Computed values

LuMoN3 (Cmcm) (on the lattice of BiMoN3) was studied in r2SCAN, where its softest optical mode frequency at q = 0 (negative if unstable) equals 55.33 1/cm.